## LuLa₃N₂Se₂F₂ (Cm)
PET-MAD-S 1.6 (machine-learned potential) results
volume of the conventional unit cell (Z = 2): 425.9 Å³

## VTiHfSi₆ (Cm)
vdW-DF results
volume of the conventional unit cell (Z = 2): 273.4 Å³

## Ba₂LiO₆Br (Fm3̄m)
DFT-LDA results
volume of the conventional unit cell (Z = 4): 500.4 Å³
volume per atom: 12.51 Å³

## GaCoLu (Pnma)
r2SCAN+rVV10 results
volume of the conventional unit cell (12 atoms): 201.7 Å³

## anti-CdCl2-type cesium oxide (R3̄m)
SCAN results
volume of the conventional unit cell (hexagonal axes, 9 atoms): 302.1 Å³

## RuCu₂O₄ (P2/m)
r2SCAN meta-GGA results
volume of the conventional unit cell (14 atoms): 152.6 Å³

## BSb (F-43m)
r2SCAN meta-GGA results
volume of the conventional unit cell (Z = 4): 144.6 Å³

## Cd₂RaAs₂ (Pnma)
HSEsol results
volume of the conventional unit cell: 542.6 Å³
number of formula units Z: 4
volume per atom: 27.13 Å³